Computed values

When Be on Ga's site in CuAu-I ordered InGaAs2 (P-4m2) (an ordered alloy) is calculated with HSE (remark: shallow levels aren't counted), the q (only stable state) is -1 e.
When P-site Se neighboring P-site Se (Se_P–Se_P) in InP is calculated with HSE (remark: shallow levels aren't counted), the q (only stable state) is 2 e.
We ran HSE on Ga-site Mg neighboring As-site Te (Mg_Ga–Te_As) in GaAs (remark: shallow levels aren't counted) and found that its q (only stable state) is 0 e.
We ran HSE on B on Si's site next to interstitial H in zinc-blende SiGe (F-43m) (an ordered alloy) (remark: B_Si–H_i(0) can rearrange into a lower defect; shallow levels aren't counted) and found that its q (only stable state) is 0 e.